- cerium palladium germanide (Ce₂PdGe) (P2₁/m): GGA-PBEsol (remark: another spin order may be lower) magnetic moment 1.47 μB/formula unit
- ScGeSe₃ (Cmc2₁): r²SCAN+D4 magnetic moment 0.00 μB/formula unit
- potassium molybdenum arsenide (K₂MoAs₂) (R3̄): r²SCAN magnetic moment 0.00 μB/formula unit
- titanium vanadium indium carbide (TiVInC) (P3̄m1): r²SCAN (remark: the magnetic order is undecided) magnetic moment 0.30 μB/formula unit